Simulation summary

r2SCAN+D3(BJ) gives BaCdNH [P6_3mc, #186] a unit cell volume of 149.5 Å³ and a number of formula units Z of 2.
GGA-PBEsol predicts that Li2Cu2SeTe [P4mm] has a unit cell volume of 101.7 Å³, a number of formula units Z of 1 and a volume per atom of 16.95 Å³.
GGA-PBE predicts that Ru2Co3AgAl6 [P-3m1, #164] has a unit cell volume of 157.0 Å³, a number of formula units Z of 1 and a volume per atom of 13.08 Å³.
r2SCAN+rVV10 predicts that InMoO6 [P2, #3] has a unit cell volume (Z = 4) of 484.8 Å³.
r2SCAN+rVV10 predicts that RhPb2 [I4/mmm, #139] has a unit cell volume of 139.8 Å³, a number of formula units Z of 2 and a volume per atom of 23.30 Å³.
GGA-PBEsol predicts that ScPd2Sb [Fm-3m] has a unit cell volume of 277.4 Å³ and a number of formula units Z of 4.
r2SCAN+rVV10 gives Tl3IrF7 [Cm] a unit cell volume (22 atoms) of 408.5 Å³.
r²SCAN gives AgPd5S8 [F-43m, #216] a unit cell volume of 1044 Å³ and a number of formula units Z of 4.
r²SCAN predicts that VW3Mo6 [P2_1/m, #11] has a unit cell volume of 309.6 Å³ and a number of atoms in the cell of 20.
r2SCAN+rVV10 predicts that AgCoS2 [R-3m, #166] has a unit cell volume (hexagonal axes) of 203.0 Å³ and a number of formula units Z of 3.
PET-OMat-S (machine-learned potential) gives In4NP2As [P-4m2, #115] a unit cell volume (Z = 1) of 193.0 Å³.
r2SCAN, at 300 K with vibrations predicts that B2 cobalt monoaluminide has a unit cell volume of 23.02 Å³ and a number of atoms in the cell of 2.